Task: estimate the optB88-vdW result for a (100) slab of BaRuZnP in P4/nmm, tetragonal (4.0-Å-thick slab).
Answer: average DOS within approximately ±0.2 eV of the Fermi level 1.065 states/eV per atom

Q: What does r²SCAN give for a (110) slab of HfPd₅In₄ in P4/mmm, tetragonal (4.7-Å-thick slab)?
A: The average DOS within approximately ±0.2 eV of the Fermi level is 0.497 states/eV per atom.

Task: estimate the r2SCAN-L result for ZrRuPdSi2 in I-4m2.
Answer: average DOS within approximately ±0.2 eV of the Fermi level 0.433 states/eV per atom

Task: estimate the AM05 result for a (112̄0) slab of Si₄C in R3̄m, rhombohedral (7.0-Å-thick slab) (remark: doubtful).
Answer: average DOS within approximately ±0.2 eV of the Fermi level 0.355 states/eV per atom

Task: estimate the OFR2 result for TaMo₄ in I4/m, tetragonal (+3.6% (001) biaxial strain).
Answer: average DOS within approximately ±0.2 eV of the Fermi level 0.528 states/eV per atom, ΔE vs. the undeformed cell 60.11 meV per atom and mean in-plane stress (negative in compression) 16.16 GPa

Task: estimate the LAK result for Ge₃Sn in R3m, rhombohedral.
Answer: average DOS within approximately ±0.2 eV of the Fermi level 0.020 states/eV per atom

Task: estimate the rev-vdW-DF2 result for CuPbMg₂O₄ in Pmm2, orthorhombic.
Answer: average DOS within approximately ±0.2 eV of the Fermi level 0.215 states/eV per atom, spin polarization P close to the Fermi level 28.03 % and maximum local spin moment 0.321 μB

Q: What does SOGGA11 give for HfTiZrPd in P4mm, tetragonal?
A: The average DOS within approximately ±0.2 eV of the Fermi level is 1.005 states/eV per atom and the average Fermi velocity is 2.836 10⁵ m/s.

Q: What does LDA give for the (110) surface of AuAgIn in I4mm (4.5 Å film) (remark: doubtful)?
A: The average DOS within approximately ±0.2 eV of the Fermi level is 0.534 states/eV per atom.

Task: estimate the optB88-vdW result for iridium diboride in Pmmn, orthorhombic (at a pressure of 5 GPa).
Answer: average DOS within approximately ±0.2 eV of the Fermi level 0.270 states/eV per atom

Task: estimate the r²SCAN result for TaNbWMo in I4/mmm, tetragonal (-0.5% (001) biaxial strain).
Answer: average DOS within approximately ±0.2 eV of the Fermi level 0.627 states/eV per atom, ΔE vs. the undeformed cell 1.089 meV per atom and mean in-plane stress (negative in compression) -2.067 GPa

Task: estimate the PBEsol result for CuPdCo₂O₄ in P2/m, monoclinic.
Answer: average DOS within approximately ±0.2 eV of the Fermi level 0.284 states/eV per atom

Task: estimate the SCAN result for Mg₃Y₃AgCuZn in P6̄, hexagonal.
Answer: average DOS within approximately ±0.2 eV of the Fermi level 0.816 states/eV per atom

Q: What does r²SCAN give for Rb₂Al₂PbSn in P4mm, tetragonal (+2.25% [110]/[001] shear strain) (remark: doubtful)?
A: The average DOS within approximately ±0.2 eV of the Fermi level is 0.161 states/eV per atom.

Q: What does PBEsol give for Y₂PtZn in P4/mmm, tetragonal?
A: The average DOS within approximately ±0.2 eV of the Fermi level is 0.606 states/eV per atom, the average Fermi velocity is 4.543 10⁵ m/s, the isotropic shear modulus μ (Hill approximation) is 39.20 GPa, the aggregate Young's modulus Y (VRH) is 102.2 GPa, the single-crystal elastic constant C11 is 139.5 GPa and the single-crystal elastic constant C12 is 71.86 GPa.

Q: What does PBEsol give for Au₄NiCd in P4/mmm, tetragonal?
A: The average DOS within approximately ±0.2 eV of the Fermi level is 0.414 states/eV per atom.